AuAgIrLa$_{2}$ (P4/nmm) by r2SCAN meta-GGA → plasma frequency 3.82 eV, v$_{F}$,rms 5.14 ×10⁵ m/s, product of resistivity and mean free path 18.7 ×10⁻¹⁶ Ω m², ω$_{p}$,min 2.59 eV, ħω_p (max) 4.30 eV, resistivity–mean free path product along the best axis 15.2 ×10⁻¹⁶ Ω m²